Task: estimate the PBEsol result for Y3InS6 (space group Cmc21) (-2.25% uniaxial strain along [100]).
Answer: m$_e$* 0.78 m_e

Task: estimate the r2SCAN+rVV10 shifted to the HSE06 gap result for monoclinic SnPtSe$_4$ (space group P2/m).
Answer: principal refractive index at 589 nm (axis inclined 41° to c) 3.99, real part of the refractive index for E ∥ b at 589 nm 4.56 and n(589 nm) at 42° from the a axis 4.65

Q: What does LDA give for a neutral zinc vacancy ($\mathrm{V_{Zn}}$) in orthorhombic ordered Cd$_{0.5}$Hg$_{0.25}$Zn$_{0.25}$Te (space group Pmm2) (32-atom cell)?
A: The computed largest energy gap near the Fermi level is 0.429 eV and the computed occupied-unoccupied gap is 0.000 eV.

Q: What does r²SCAN give for Y5Ni2Ga (space group I4/mcm)?
A: The net spin moment is 0.05 Bohr magnetons per atom.

Q: What does r2SCAN+rVV10 give for the (010) face of orthorhombic SnHgSe (space group Cmme) (terminated by SnSe over Hg)?
A: The WF is 4.19 eV.

Q: What does r2SCAN+U give for tetragonal NiZnMg$_{14}$O$_{16}$ (space group P4/mmm)?
A: The rigidity modulus is 129 GPa, the elastic modulus (E) is 309 GPa, the Poisson coefficient is 0.20, the density is 4.02 g/cc, the bulk modulus −V(∂P/∂V) is 171 GPa and the Ranganathan–Ostoja-Starzewski anisotropy index is 0.14.

Q: What does r2SCAN+SOC give for K3Hg2CdF9 (space group P-3m1)?
A: The hole-band spin splitting is 0.00 meV, the spin-splitting parameter α of the valence band is 0.00 eV Å, the conduction-band spin splitting is 0.00 meV and the spin-splitting strength α in the conduction band is 0.00 eV Å.

Task: estimate the r2SCAN with HSE06 band edges result for substitutional lanthanum on the calcium site ($\mathrm{La_{Ca}}$) in rhombohedral CaSiB$_2$O$_6$ (space group R$\bar{3}$) (in the growth that favours it most).
Answer: formation energy in the +1 charge state with the Fermi level at the valence band maximum -3.72 eV, formation energy in the 0 charge state with the Fermi level at the valence band maximum 2.80 eV, formation energy in the -1 charge state with the Fermi level at the valence band maximum 9.55 eV, formation energy in the -2 charge state with the Fermi level at the valence band maximum 16.76 eV and formation energy in the -3 charge state with the Fermi level at the valence band maximum 24.26 eV

Q: What does r²SCAN give for V7C3 (space group Pnma)?
A: The ΔE$_f$ is -0.43 eV/atom.

Q: What does rev-vdW-DF2 give for the (0001) face of CdI2-type RhTe$_2$?
A: The γ$_{surf}$ is 0.40 J/m².

Task: estimate the r²SCAN result for rhombohedral ReHo$_6$O$_{12}$ (space group R$\bar{3}$).
Answer: density 9.03 g/cc and formation energy ΔE$_{cp}$ relative to the most competing phases -13 meV/atom

Task: estimate the the Boltzmann equation for a metal (r2SCAN, scaled by Ziman's formula, with PBEsol's spin-orbit correction) result for rhombohedral InCdTe$_2$ (space group R$\bar{3}$m) (spin-orbit: if heavy).
Answer: electrical resistivity due to phonon scattering at 77 K in the Ziman approximation, using r2SCAN with any correction for spin-orbit interaction 5.04 μΩ cm